DFT results

DFT (PBEsol) gives B2Na2O6Zr (R-3m) a cell volume (hexagonal axes, Z = 3) of 382.5 Å³.
DFT (LDA) predicts that IrMn (P4/mmm) has a conventional cell volume (2 atoms) of 24.58 Å³.
rigid-ion Morse (force field) gives Ge3O8Si (Cmmm) a volume of the unit cell of 219.4 Å³ and a number of formula units Z of 2.
SevenNet-l3i5 (machine-learned potential) gives GaHf2Mn3 (P63/mmc) a cell volume of 176.5 Å³, a number of atoms in the cell of 12 and a volume per atom of 14.71 Å³.
DFT (PBEsol) gives Al7La24O48Rh (Cm) a volume of the conventional unit cell (160 atoms) of 2446 Å³.
DFT (r2SCAN) predicts that Ba4PSi (P4/mmm) has a cell volume V (6 atoms) of 240.9 Å³.
AM05 predicts that Ge4Hf3Ti (Cmmm) has a unit cell volume of 299.6 Å³ and a number of formula units Z of 2.
DFT (r2SCAN) predicts that Ge2NiTi2 (P21/m) has a cell volume of 294.2 Å³, a number of atoms in the cell of 20 and a volume per atom of 14.71 Å³.